{"formula": "Ga2Ru3Zr", "sg": "P4/mmm", "xc": "DFT (r2SCAN)", "energy above hull (E_hull) [meV/atom]": 78, "cohesive energy Ec [eV/atom]": 5.51, "N(EF) [per eV per atom]": 0.55, "Sommerfeld parameter γ from the bare DOS at EF [mJ/(mol K²)]": 7.74, "crystallographic density Dx [g/cc]": 9.99}